{"formula": "cubic Zr₆Cu₁₆Al₇", "sg": "No. 225", "xc": "r2SCAN", "unit cell volume (116 atoms) [Å³]": 1668}
{"formula": "triclinic W₂Mo₈AlNi", "sg": "No. 2", "xc": "HSE06", "volume of the conventional unit cell (Z = 1) [Å³]": 180.9}
{"formula": "BaCdCu2Hg", "sg": "F222", "xc": "PET-MAD-S 1.6 (machine-learned potential)", "unit cell volume (20 atoms) [Å³]": 458.1, "volume per atom [Å³]": 22.91}
{"formula": "tetragonal LiZnGe", "sg": "No. 129", "xc": "PBEsol", "volume of the unit cell (Z = 2) [Å³]": 97.86}
{"formula": "trigonal Te", "sg": "P3121", "xc": "PET-OMat-S (machine-learned potential)", "remark": "doubtful: it relaxed to a cell whose proportions differ from the given one's by over 8%", "cell volume [Å³]": 105.5, "number of atoms in the cell": 3}
{"formula": "cubic Cs₂LiSb", "sg": "No. 216", "xc": "optB88-vdW", "unit cell volume [Å³]": 613.3, "number of formula units Z": 4}
{"formula": "Pd7Al2Si2", "sg": "Imm2", "xc": "r2SCAN", "volume of the conventional unit cell [Å³]": 320.5, "number of formula units Z": 2}
{"formula": "Li2Ga2S3Se", "sg": "C2", "xc": "PET-OMAD-S (machine-learned potential)", "unit cell volume [Å³]": 327.3, "number of formula units Z": 2}
{"formula": "tetragonal KAgIn₂Se₄", "sg": "No. 82", "xc": "PW91", "volume of the conventional unit cell [Å³]": 514.1, "number of atoms in the cell": 16}
{"formula": "tetragonal Y₂PtNi", "sg": "No. 123", "xc": "HSE12", "unit-cell volume (4 atoms) [Å³]": 81.01}
{"formula": "monoclinic SrZrSi₂O₇", "sg": "No. 14", "xc": "r2SCAN", "cell volume V [Å³]": 589.2, "number of atoms in the cell": 44}
{"formula": "trigonal Ni₅PdIn₉", "sg": "No. 157", "xc": "PET-OMat-S (machine-learned potential)", "unit cell volume [Å³]": 279.6, "number of formula units Z": 1, "volume per atom [Å³]": 18.64}
{"formula": "hexagonal Sc₃Pd₂GaSn₃", "sg": "No. 174", "xc": "MACE-MPA-0 (machine-learned potential)", "unit-cell volume [Å³]": 183.0, "number of formula units Z": 1}
{"formula": "tetragonal Fe₅Al₄Ge", "sg": "No. 123", "xc": "r2SCAN", "remark": "doubtful", "unit cell volume [Å³]": 119.4, "number of atoms in the cell": 10, "volume per atom [Å³]": 11.94}
{"formula": "monoclinic HfZr₇O₄", "sg": "No. 8", "xc": "r²SCAN+rVV10", "cell volume V [Å³]": 376.3, "number of formula units Z": 2, "volume per atom [Å³]": 15.68}
{"formula": "orthorhombic HfPt₃Zr₄N₂", "sg": "No. 69", "xc": "r²SCAN+SOC", "unit cell volume [Å³]": 672.1, "number of formula units Z": 4, "volume per atom [Å³]": 16.80}